Computed values

cesium potassium neptunium sulfide (CsK2Np3S8) (Pc, No. 7); HSE06; computed min. direct gap: 1.43 eV
rubidium sodium manganese chloride (RbNaMnCl4) (P21/m, No. 11); r²SCAN+U+rVV10; first-neighbor distance r(Mn–Cl): 2.33 Å; first-neighbor distance r(Na–Cl): 2.76 Å; first-neighbor distance r(Rb–Cl): 3.14 Å
calcium zinc cobalt fluoride (CaZnCoF6) (P-31c, No. 163), at 300 kelvin; r²SCAN+U; κ_L: 5.3 W/m·K; lattice thermal conductivity κ_pure of isotopically pure material: 5.3 W/m·K; lattice thermal conductivity of a polycrystal with 100 nm grains: 4.0 W/m·K; lattice thermal diffusivity (D_lat): 1.9 mm²/s; isochoric volumetric heat capacity: 2.76 MJ/(m³ K); anharmonic phonon linewidth as a percentage of phonon frequency (weighted by heat capacity): 2.7
La2CuSiN (P21/m, No. 11); HSE06; computed bandgap: 0.00 eV
YRh4Ga2Al intermetallic (R-3m, No. 166); r2SCAN; average net Bader charge per Y atom: 1.63 e; average net Bader charge per Rh atom: -1.11 e; average net Bader charge per Ga atom: 0.40 e; average net Bader charge per Al atom: 2.03 e
TlBa2CuHgO5 (I4mm, No. 107); r²SCAN+U; Tl 6s electron count per atom (filled states): 1.5; band center ε_6s − E_F of occupied Tl states: -4.33 eV; Tl 6p electron count per atom (filled states): 1.0; band center ε_6p − E_F of occupied Tl states: -3.00 eV; Ba 5p electron count per atom (filled states): 5.9; band center ε_5p − E_F of occupied Ba states: -11.02 eV
galena (PbS); HSE06 with spin–orbit coupling; intrinsic Seebeck coefficient at 300 K: 13 μV/K; intrinsic Seebeck coefficient at 600 K: 7 μV/K; intrinsic Seebeck coefficient at 900 K: 4 μV/K
MgZnGeSiAs4 (I-4, No. 82); PBEsol; single-crystal elastic constant C33: 90.07 GPa; single-crystal elastic constant C44: 42.81 GPa; ω_max(Γ) of the simulation cell: 373.1 cm^-1; ΔH_mix relative to Zn2GeSiAs4 (I-4) and Mg2GeSiAs4 (I-4): 14.57 meV/atom; Poisson's ratio (Voigt–Reuss–Hill average): 0.289; v_L (polycrystal): 4.935 km/s